With DFT (r2SCAN), we obtain for Pt9InSb2 (P4/mmm) an average QTAIM charge of Pt of -0.36 e, an average QTAIM charge of In of 1.13 e and an average QTAIM charge of Sb of 1.07 e. Calculations on Sc2PtAs (Amm2, No. 38) with DFT (r2SCAN) yield an average QTAIM charge of Sc of 1.66 e, an average QTAIM charge of Pt of -1.85 e and an average QTAIM charge of As of -1.46 e. Calculations on Ca2Ni4SiP3 (P4mm, No. 99) with DFT (r2SCAN) yield an average QTAIM charge of Ca of 1.37 e, an average QTAIM charge of Ni of -0.11 e, an average QTAIM charge of Si of 0.21 e and an average QTAIM charge of P of -0.83 e. Calculations on C15H15F3O (P21, No. 4) with r2SCAN+rVV10 yield an average QTAIM charge of O of -1.13 e and an average QTAIM charge of F of -0.68 e. With DFT (r2SCAN), we obtain for RbNa2AuO2 (Pnnm, No. 58) an average QTAIM charge of Rb of 0.79 e, an average QTAIM charge of Na of 0.86 e, an average QTAIM charge of Au of 0.06 e and an average QTAIM charge of O of -1.28 e. With r2SCAN+U, we obtain for SrCo2(PO4)2·2H2O (C2/m, No. 12) an average QTAIM charge of Sr of 1.71 e, an average QTAIM charge of Co of 1.47 e, an average QTAIM charge of H of 0.65 e, an average QTAIM charge of P of 3.86 e and an average QTAIM charge of O of -1.50 e. With r2SCAN+rVV10, we obtain for Ba3SrPt (C2/m, No. 12) an average QTAIM charge of Ba of 0.68 e, an average QTAIM charge of Sr of 0.03 e and an average QTAIM charge of Pt of -2.06 e. Calculations on YZn2 (Fd-3m, No. 227) with DFT (r2SCAN) yield an average QTAIM charge of Y of 1.45 e and an average QTAIM charge of Zn of -0.73 e.